DFT results

formula  space group  method  phonon free energy Fph(50 K) [meV per atom]  phonon free energy Fph(100 K) [meV per atom]  phonon free energy Fph(200 K) [meV per atom]  phonon free energy Fph(298 K) [meV per atom]  phonon free energy Fph(600 K) [meV per atom]  phonon free energy Fph(1000 K) [meV per atom]
Ti₄Ca₄O₁₁  P1  r2SCAN+U  62  61  53  36  -50  -221
BaHf₄P₆O₂₄  R3̄  DFT-r2SCAN  89  88  78  63  -17  -174
Cu6TiMoSe8  P-42m  DFT-r2SCAN  30  25  5  -26  -165  -408
CuPt-ordered InAs₀.₅P₀.₅  -  r2SCAN+rVV10  32  27  6  -25  -164  -407